compound	symmetry	method	result
KRb2Ag3O6	P2/m	MACE-MPA-0 (machine-learned potential)	unit cell volume (12 atoms) 215.6 Å³; volume per atom 17.97 Å³
HfZr2S3Se3	R3	rev-vdW-DF2	unit cell volume (hexagonal axes) 638.3 Å³; number of atoms in the cell 27
Zr5Re24	I-43m	r2SCAN	conventional cell volume 923.9 Å³; number of atoms in the cell 58
Ti2AlN	P6_3/mmc	RPBE	unit cell volume (8 atoms) 108.0 Å³
NaInS2	R-3m	PBEsol+D3(BJ)	unit cell volume (hexagonal axes) 237.1 Å³; number of formula units Z 3
AlSc2In	Cmcm	PBEsol	unit cell volume 323.9 Å³; number of formula units Z 4
VIrRh4	Cmmm	MACE-MPA-0 (machine-learned potential)	cell volume V 168.4 Å³; number of atoms in the cell 12
NbSi2	P2_1/m	r2SCAN	volume of the conventional unit cell 89.94 Å³; number of formula units Z 2
CsScSe2	P-3m1	r2SCAN	unit cell volume 118.5 Å³; number of formula units Z 1; volume per atom 29.61 Å³
Fe2O3	R-3c	LDA	volume of the unit cell (hexagonal axes, 30 atoms) 246.7 Å³
BeZnSn2Sb3P	P1	PBEsol	unit-cell volume 215.1 Å³; number of formula units Z 1
MgBe3O4	P3m1	SevenNet-l3i5 (machine-learned potential)	unit cell volume 65.76 Å³; number of formula units Z 1; volume per atom 8.221 Å³
InBi	F-43m	PBEsol	volume of the conventional unit cell (Z = 4) 301.0 Å³
SrFeO4	I4_1/amd	r2SCANh	conventional cell volume 364.3 Å³; number of formula units Z 4
CsHgSb	P6_3/mmc	PBEsol	unit cell volume 234.7 Å³; number of atoms in the cell 6
SmYN2	R-3m	r2SCAN+rVV10	unit cell volume (hexagonal axes, Z = 3) 184.3 Å³; volume per atom 15.36 Å³